With r2SCAN+rVV10 with HSE06 band edges, we obtain for Pm-3m SrZrO3(110) on F-43m InP(110) a barrier height for holes going from SrZrO<sub>3</sub> to InP of -2.85 eV and a barrier height for electrons going from InP to SrZrO<sub>3</sub> of 0.613 eV. With r²SCAN, we obtain for La3CoIn3Si2 (P-62m) (remark: metallic, and in good metals electrons carry most of the heat) a bulk/shear modulus ratio of 1.53, a longitudinal sound velocity v<sub>L</sub> of 4.43 km/s, a transverse wave speed c<sub>T</sub> of 2.62 km/s, an average elastic wave velocity v<sub>m</sub> of 2.90 km/s, a Debye temperature T<sub>D</sub> of 300 K and a κ<sub>min</sub> of 0.65 W/m·K. With r²SCAN, we obtain for Mg<sub>2</sub>V<sub>2</sub>O<sub>7</sub> (magnesium pyrovanadate) (#15) a single-crystal elastic constant C46 of -8.6 GPa. Calculations on SrLiBr<sub>3</sub> (#15) with r2SCAN+rVV10 yield a conduction-band effective mass of 0.38 m0.